Simulation summary

## ZrGaF₇ in P2₁/c
r²SCAN results
net magnetization: 0.0 μB/atom

## CrNb₃RuN₅ in Imm2
SCAN+rVV10 results
net magnetization: 0.3 μB/atom

## HfCrSe₄ in P2/m
r2SCAN+rVV10 results
net magnetization: 0.4 μB/atom

## VNaSe₂F₂ in P2₁
r²SCAN results
net magnetization: 0.0 μB/atom

## AuRh₂CoLa₈ in P2/m
r²SCAN results
net magnetization: 0.0 μB/atom

## Ta₇InO₁₉ in P-6c2
r2SCAN+rVV10 results
net magnetization: 0.0 μB/atom

## BaGdF₅ (barium gadolinium fluoride) in C2/c
r²SCAN results
net magnetization: 1.0 μB/atom

## Ba2Zn2Ga in C2/m
r²SCAN results
net magnetization: 0.1 μB/atom

## BaFeSbO6 in P312, on the lattice of BaRuSbO6
AM05 results
net magnetization: 0.3 μB/atom

## AgV₂P₃O₁₁ in C2/c
r2SCAN+U results
net magnetization: 0.2 μB/atom

## Ga₆Ge₄O₁₅ in P3
r²SCAN results
net magnetization: 0.0 μB/atom

## AlB2-type Ga₂Ba in P6/mmm
r2SCAN+rVV10 results
net magnetization: 0.0 μB/atom

## MnScSi₂ in Pbam
r²SCAN results
net magnetization: 0.0 μB/atom

## Cs₂PuCl₆ (dicesium hexachloroplutonate) in P-3m1, +1.6% biaxial strain in the (11-20) plane
PBE0 results
net magnetization: 0.4 μB/atom

## Fe₁₁Si in Cmmm, at 3 GPa
PBEsol results
net magnetization: 1.9 μB/atom

## AlV4S8 in F-43m
B3LYP results
net magnetization: 0.5 μB/atom